Simulation summary

Formula  Space group  Functional  Remark  Result
RbCuO2  Cmcm  r²SCAN+U  -  unit cell volume 310.6 Å³; number of atoms in the cell 16
Mo4Co2NiRu  Pmm2  PBEsol  -  unit cell volume (Z = 2) 208.9 Å³
HgZn2SeTe2  Imm2  r2SCAN  -  unit cell volume 344.0 Å³; number of formula units Z 2
In3Al2P3As2  Imm2  HSE06  -  unit cell volume 489.7 Å³; number of atoms in the cell 20
Ba4GaSb4  P42/nmc  r²SCAN+rVV10  -  unit cell volume (Z = 2) 707.8 Å³
Ti5SiC6  P31m  LDA  -  unit cell volume 135.3 Å³; number of atoms in the cell 12
uranium disilicide  Cmmm  PET-OMat-S (machine-learned potential)  -  unit cell volume 197.5 Å³; number of atoms in the cell 12; volume per atom 16.46 Å³
dhcp praseodymium  P6_3/mmc  r2SCAN  -  unit cell volume 146.8 Å³; number of atoms in the cell 4; volume per atom 36.69 Å³
Pt6Ga2Al7  R-3  LDA  -  unit cell volume (hexagonal axes, 45 atoms) 702.0 Å³
FrCsRhF5  Pmmm  HSEsol  -  unit cell volume 174.9 Å³; number of formula units Z 1
RaAu2I6  I4/mmm  HSEsol  doubtful: the cell's symmetry or starting geometry may have kept it from a lower structure  unit cell volume 661.1 Å³; number of formula units Z 2; volume per atom 36.73 Å³
Ba2CuGe2O7  P-42_1m  r2SCAN  -  unit cell volume 393.2 Å³; number of atoms in the cell 24